Formula  Space group  Case  measured  Theory  Remark  Result
MgHf  Pmmn, No. 59  -  -  r2SCAN meta-GGA  -  Fermi-level density of states 0.50 per eV per atom
Dy3Ni6Al2  Im-3m  -  -  r2SCAN meta-GGA  -  electron population outside the atomic regions per formula unit 0.02
orthorhombic barium metasilicate  -  Si-site vacancy (V_{Si})  -  r2SCAN with HSE06 band edges  -  no-phonon line energy for hole trapping by the defect in charge state -2 3.31 eV; reorganization energy for hole capture by the q = -2 defect 1.60 eV; peak emission energy Eem for hole capture at charge -2 (if radiative) 1.71 eV; emission linewidth at 300 K for hole capture by the -2 charge state 0.73 eV
CeP  Fm-3m  -  -  r2SCAN+rVV10  -  pressure derivative of the highest mode frequency 8.0 cm-1/GPa; Grüneisen parameter of the highest-frequency mode 2.26; min. Grüneisen γ (modes ≥ 50 cm-1) 2.26; K 65 GPa
Sc4Hf3O12  P-1, No. 2  Li interstitial (Li_{i})  -  r2SCAN, against HSE06's band edges  -  donor level below the CBM 0.62 eV; ionization energy of the deepest defect level, measured from the nearer band edge 0.62 eV
NiCu3  R-3m, No. 166  -  -  PBEsol+DMFT at 600 K with a fixed double counting  -  magnetic-ion PDOS normalized to the total DOS at the poorer DMFT gap edge (0 when the gap is absent or determined by a wide band) 0.00 %
β-gallia  -  interstitial B diffusion, +3 charge state  -  r2SCAN meta-GGA  this method missed its lab check  diffusion barrier along [0 1 0] 1.19 eV
Ca8CuIn2  C2/m, No. 12  -  -  r2SCAN meta-GGA  -  44 component of the elastic stiffness tensor in Voigt notation 22.6 GPa; 55 component of the elastic stiffness tensor in Voigt notation 10.9 GPa; 66 component of the elastic stiffness tensor in Voigt notation 21.0 GPa; 15 component of the elastic stiffness tensor in Voigt notation -3.1 GPa; 25 component of the elastic stiffness tensor in Voigt notation 1.9 GPa; 35 component of the elastic stiffness tensor in Voigt notation -2.1 GPa
Zr4CO  Pnc2, No. 30  -  -  r2SCAN meta-GGA  -  4d-projected electron count per Zr site in the occupied bands 2.9; band center ε_4d − EF of occupied Zr states -1.92 eV; 2p-projected electron count per C site in the occupied bands 3.3; band center ε_2p − EF of occupied C states -3.24 eV; 2p-projected electron count per O site in the occupied bands 4.8; band center ε_2p − EF of occupied O states -6.78 eV
KPdPS4  P42/mnm, No. 136  -  -  r2SCAN+rVV10  without LO-TO splitting  highest phonon wavenumber at q = 0 (without LO–TO splitting) 608 cm-1
ordered AlSb0.5As0.5  I-42d, No. 122  O atom occupying an As lattice site (O_{As}), in the growth regime where the defect forms most readily  -  r2SCAN+rVV10 with HSE06 band edges  further charges may be stable  formation energy with the Fermi level at midgap 2.97 eV
Zr2MnZn  P4/mmm, No. 123  -  -  r2SCAN meta-GGA  -  product of resistivity and electron mean free path along the least favourable axis 34.5 ×10⁻¹⁶ Ω m²
V25O32  P1, No. 1  -  -  r2SCAN+U  -  average volume per atom 10 A^3/atom
CaCoBN  P4/nmm, No. 129  -  -  r2SCAN meta-GGA  -  interband part of Im ε(ω) at a photon energy of 3 eV 8.3; interband part of Im ε(ω) at a photon energy of 5 eV 4.0
SrAs2Sc2O7  R32, No. 155  -  -  r2SCAN+D3(BJ)  -  lowest optical-branch frequency at the BZ center (negative for an imaginary mode) 40.42 cm-1; ε∞ (isotropic average) 3.136; static refractive index n(0) averaged over directions 1.771; birefringence (ne − no) -0.083
ordered CuInSe1.5S0.5  C2, No. 5  Cu-site vacancy (V_{Cu}), in the growth regime where the defect forms most readily  -  r2SCAN with HSE06 band edges  -  energy of formation for net charge 0 with the electron chemical potential at the VBM 0.57 eV; energy of formation for net charge -1 with the electron chemical potential at the VBM 0.61 eV
Na3LiH4  Cmmm  -  -  r2SCAN meta-GGA  -  hull distance 34 meV atom⁻¹; cohesive energy of the solid 2.07 eV/atom; calculated density 1.34 g/cm3
ordered NiPdGe0.5Si0.5  P4/mmm, No. 123  -  -  PBEsol+DMFT  -  computed energy band gap 0.0 eV
ordered Cd0.5Zn0.5Se  P-4m2, No. 115  -  -  r2SCAN+rVV10  -  average volume per atom 25 A^3/atom
Mo6BiSe8  R-3  neutral Se vacancy (3-fold site), 30-atom cell  -  DFT (PBEsol)  -  electronic density of states near the Fermi level (within about 0.4 eV) 0.458 states/eV per atom
β-pyrochlore CsOs2O6  -  -  -  DFT (PBEsol)  -  site-resolved spin magnetic moment of Os 0.00 μB
ZrNbWN5  Cmc21, No. 36  -  -  r2SCAN meta-GGA  -  calculated density 6.93 g/cm3; cohesive energy of the solid 6.57 eV/atom
Sn3O4  Pbam  (100) surface, 14.6 Å film  -  DFT (PBEsol)  -  surface electron affinity 4.3 eV
Li3AlGeO5  Pna21  -  -  r2SCAN meta-GGA  -  band center of the strongest IR absorption 727 cm-1; highest infrared intensity among the vibrational modes 494 km/mol; total intensity of the IR-active modes 5307 km/mol; ωLO,max 914 cm-1
CuHg2BS4  I-4  -  -  HSE06 hybrid DFT  -  computed Eg (direct) 1.29 eV; computed band gap including spin-orbit coupling 1.30 eV
LuNi4P2  P42/mnm, No. 136  -  -  r2SCAN meta-GGA  -  Ni quadrupolar coupling constant CQ (absolute value) 6.07 MHz; max. NQR freq. (Ni) 3.06 MHz; principal component of the electric field gradient at the phosphorus site 1.78 ×10²¹ V/m²; (Vxx − Vyy)/Vzz at the P site 0.45
Mg3Hg2Se5  I-4m2  -  -  r2SCAN+rVV10  -  calculated density 5.31 g/cm3; E_hull (compound itself excluded from the hull) 32 meV atom⁻¹; cohesive energy of the solid 3.00 eV/atom
AlB2-type zirconium diboride  -  -  density = 6.085 g/cm³ (theoretical density), cohesive energy = 484.15 kcal/mol (derived from the formation enthalpy)  r2SCAN meta-GGA  -  calculated density 6.07 g/cm3; E_hull (compound itself excluded from the hull) -279 meV atom⁻¹; cohesive energy of the solid 7.09 eV/atom; N(EF) 0.09 per eV per atom
GdVO4  I41/amd  -  a = 7.211, c = 6.35 Å (zircon type, X-ray diffraction)  DFT (PBEsol)  -  cell length a 7.187 Å; c-axis length 6.293 Å
CaAg2SnS4  I-42m, No. 121  -  -  r2SCAN meta-GGA  signs depend on the cell's orientation  frequency-doubling coefficient d14 -15.0 pm/V
NaScS2  R3m, No. 160  -  -  M11-L  -  computed Eg (direct) 2.638 eV
Rb2LiPa2Se6  C2/m, No. 12  -  -  HSE06 hybrid DFT  -  computed Eg (direct) 1.07 eV